Computed values

| Crystal | Space group | Method | Fermi-level density of states g(EF) in the presence of SOC [per eV per atom] |
|---|---|---|---|
| Ca2Hg | #62 | r2SCAN meta-GGA | 0.79 |